{"compound": "CuCo2F6", "space_group": "P42/mnm", "method": "r2SCAN+U", "distance to the next valence band of its spin [eV]": 0.14}
{"compound": "monoclinic double perovskite Sr2CoWO6", "method": "r2SCAN+U", "distance to the next valence band of its spin [eV]": 0.00}
{"compound": "triclinic NiReF6", "space_group": "P-1", "method": "r2SCAN+U+rVV10", "distance to the next valence band of its spin [eV]": 0.01}
{"compound": "NaCaMnCl5", "space_group": "C2/c", "method": "r2SCAN+U+rVV10", "distance to the next valence band of its spin [eV]": 0.01}
{"compound": "K3VSi2O7", "space_group": "Cmcm", "method": "r2SCAN+U", "distance to the next valence band of its spin [eV]": 0.00}
{"compound": "monoclinic Ba2ScPuS6", "space_group": "P2_1/c", "method": "r2SCAN+rVV10", "distance to the next valence band of its spin [eV]": 0.00}
{"compound": "triclinic NiTeO2", "space_group": "P1", "method": "r2SCAN+U", "distance to the next valence band of its spin [eV]": 0.22}
{"compound": "C10H10Br2Cl4CoN2", "space_group": "P-1", "method": "r2SCAN+rVV10", "distance to the next valence band of its spin [eV]": 0.00, "distance to the valence top of the other spin [eV]": 0.97}
{"compound": "orthorhombic Fe2WO6", "space_group": "Pnnm", "method": "r2SCAN+U", "distance to the next valence band of its spin [eV]": 0.21}
{"compound": "Ca2AgFeO3Se", "space_group": "P4/nmm", "method": "r²SCAN", "distance to the next valence band of its spin [eV]": 0.00}
{"compound": "Tc(SeO3)2", "space_group": "P21/c", "method": "r²SCAN", "distance to the next valence band of its spin [eV]": 0.13}
{"compound": "orthorhombic ZnNiFeO(PO4)2", "space_group": "Pnma", "method": "r2SCAN+U", "distance to the next valence band of its spin [eV]": 0.00}